Q: What does DFT (PBEsol) give for Ru4Sr2Si2AsP (Amm2)?
A: The unit cell volume is 354.5 Å³ and the number of formula units Z is 2.

Q: What does DFT (PBEsol) give for Al3ZnSc2 (P63/mmc)?
A: The unit cell volume (Z = 2) is 207.9 Å³.

Task: estimate the PET-MAD-S 1.6+D3(BJ) (machine-learned potential) result for Sc3CuSiSe7 (P63).
Answer: unit cell volume (24 atoms) 496.9 Å³

Task: estimate the r2SCAN meta-GGA result for BaCuSn3 (I4mm).
Answer: unit cell volume (Z = 2) 269.1 Å³